Calculated properties

Within r²SCAN, rhombohedral Ni3(O2)4 (space group R-3, rhombohedral) is found to have a gain of a non-collinear order over the lowest collinear one of 5.2 meV per magnetic atom, a gain of a non-collinear order with the crystal held of 5.2 meV per magnetic atom, a gain of a non-coplanar order over the lowest flat or collinear one of 0.0 meV per magnetic atom, a gain of the lowest order found, collinear or not, over the try's own of 5.2 meV per magnetic atom, an angle between the nearest spins that lie on no one line of 120 ° and a net moment per magnetic atom with spins free to turn of 0.00 μB.